crystal & space group & case & functional & result \\
\hline
Ga$_{2}$Ba$_{5}$Ge$_{7}$ & C2/m, monoclinic & - & HSE06 & theoretical energy band gap 0.00 eV \\
Ca$_{2}$Fr$_{3}$I$_{2}$Cl$_{5}$ & I4/mmm, tetragonal & - & r2SCAN+rVV10 & E_above_hull 0.0 meV atom⁻¹; crystal density 4.44 g/cm³; formation energy with SOC -2.402 eV atom⁻¹ \\
Mo$_{6}$Nb & R$\bar{3}$m, rhombohedral & (0001) surface, film thickness 6.4 Å & r2SCAN & average nearest-neighbor distance ⟨d$_{NN}$⟩ 2.635 Å; geometric slab thickness excluding atomic radii 5.114 Å; closest atom–atom distance 2.557 Å \\
Pd$_{9}$TiHf$_{2}$ & P4/mmm, tetragonal & - & r2SCAN & Ti-site μ$_{spin}$ magnitude (incl. SOC) 0.34 μ_B; spin contribution to the total magnetic moment with SOC 0.31 μB per formula unit \\